Computed values

PbCoS2 (P4/nmm) was studied in MS-PBEl (remark: another spin order may be lower), where its net magnetic moment equals 1.22 μB per formula unit.
filled skutterudite CeFe4P12 (Im-3) was studied in BLYP, where its total magnetic moment equals 0.00 μB/formula unit.
Within r2SCAN, WNbTiBi<sub>5</sub>O<sub>15</sub> (No. 5) is found to have a total magnetic moment of 0.00 μB per formula unit.
Ir<sub>4</sub>Bi<sub>3</sub>CeO<sub>14</sub> (No. 166) was studied in r2SCAN, where its magnetic moment per formula unit equals 0.00 μB.
Within r2SCAN, Li<sub>5</sub>S<sub>2</sub>Cl (No. 160) is found to have a total magnetic moment of 0.00 μB per formula unit.
Within PBE0, YAlO3 (Pnma) is found to have a total spin moment of 0.00 μB/formula unit.
CsCl-type FeCo was studied in LDA, where its magnetic moment per formula unit equals 4.43 μB.
CuAlSnS4 (Imma) was studied in r2SCAN, where its total magnetic moment equals 0.00 μB per formula unit.
Within r²SCAN+U+rVV10, ziesite (V<sub>2</sub>Cu<sub>2</sub>O<sub>7</sub>) is found to have a total magnetic moment per formula unit of 0.00 μB.
Ac<sub>2</sub>Se<sub>3</sub> (No. 122) was studied in HSE06, where its total spin moment equals 0.00 μB/formula unit.
Within HSE06, SnCoAu<sub>2</sub> (No. 123) (remark: doubtful: the run may have ended in a false, metastable or unconverged electronic or spin state; another spin order may be lower) is found to have a total magnetic moment of 2.29 μB per formula unit.
Within r2SCAN, Na2Gd2HfSi3O12 (Ibca) (remark: the magnetic order is undecided) is found to have a net magnetic moment per f.u. of 0.00 μ_B.
Within r2SCAN, Al<sub>2</sub>Sr<sub>3</sub>O<sub>6</sub> (No. 15) is found to have a net moment of 0.00 μB/formula unit.
Within MVS, Ni<sub>3</sub>CoNb<sub>2</sub> (No. 194) is found to have a total spin moment of 4.81 μB per formula unit.
Within r2SCAN, Ni<sub>3</sub>HfP<sub>2</sub> (No. 12) is found to have a total spin moment per formula unit of 0.00 μB.
Within TASK, NpO2 (Fm-3m) is found to have a magnetic moment of 3.0 μB/formula unit.